{"formula": "Mg2OSe", "sg": "Pmmn", "xc": "HSE06", "cell volume V (8 atoms) [Å³]": 120.3, "volume per atom [Å³]": 15.04}
{"formula": "YAB (YAl₃(BO₃)₄)", "xc": "r2SCAN", "cell volume V (hexagonal axes, Z = 3) [Å³]": 539.4}
{"formula": "Ga2TeS", "sg": "P-6m2", "xc": "PBE+D3(BJ)", "cell volume V [Å³]": 205.3, "number of formula units Z": 2, "volume per atom [Å³]": 25.67}
{"formula": "ordered Hg₀.₅Zn₀.₅Se₀.₅Te₀.₅", "sg": "#31", "xc": "Stillinger-Weber (force field)", "unit cell volume (8 atoms) [Å³]": 222.4}